Within r²SCAN, Zn2PI [#122] is found to have an incompressibility of 44 GPa. Within r²SCAN, Mg3Cu4Al7 [C2/m] is found to have an incompressibility of 89 GPa.